Simulation summary

| Compound | Symmetry | Method | Remark | Magnetic moment [μB per formula unit] |
|---|---|---|---|---|
| Ta2VRu3 | Cmmm | r2SCAN | - | 0.00 |
| orthorhombic Co4Fe3Cr | No. 42 | PBEsol | another spin order may be lower | 2.20 |
| cubic Co4MnTa | No. 216 | r2SCAN | - | 9.3 |
| monoclinic Ga9Rh3Sr2 | No. 15 | r2SCAN | - | 0.00 |
| tetragonal Sn2Pd8As | No. 123 | LDA | - | 0.00 |
| orthorhombic WBe3N4 | No. 31 | HSE06 | - | 0.00 |
| Zn3MnSe4 | P-43m | r²SCAN+rVV10 | - | 0.00 |
| orthorhombic InBa3 | No. 62 | r2SCAN | - | 1.0 |
| tetragonal Be4B | No. 129 | PBE | - | 0.00 |
| C11H11CuN3O8 | P-1 | r²SCAN+rVV10 | - | 0.00 |
| monoclinic PtRhV | No. 12 | r2SCAN | - | 0.00 |
| hexagonal PtMg2Si | No. 194 | r2SCAN | - | 0.00 |